With BEEF-vdW, we obtain for HgGeSb2 (space group R-3m) a conventional cell volume (hexagonal axes, 12 atoms) of 326.8 Å³.

With r2SCAN meta-GGA, we obtain for NbBeB (space group I41md) a conventional cell volume of 120.6 Å³ and a number of atoms in the cell of 12.

With r2SCAN meta-GGA, we obtain for TaSTe (space group F-43m) a conventional cell volume of 1192 Å³, a number of formula units Z of 16 and a volume per atom of 24.83 Å³.

With r2SCAN meta-GGA, we obtain for A15 AuV3 a conventional cell volume of 113.7 Å³ and a number of atoms in the cell of 8.